First-principles data

formula; space group; case; functional; result
FeGe; C2/m; point defect V_{Fe}^{0}, site 2c at 0 0 0.5, Fe-rich; r²SCAN; formation energy 0.34 eV
Sm3Bi4; P4/nmm; -; r2SCAN with the coupling to phonons; electronic specific heat coefficient γ calculated with r2SCAN 18.16 mJ/(mol K²)
CrVO4-type TlPO4; -; -; r2SCAN + SOC; Seebeck coefficient S of the undoped material at 900 K -610 μV K⁻¹
Be2Zn5S7; R3m; +2% biaxial strain in the (0001) plane; r²SCAN; average volume per atom 18.7 Å³ per atom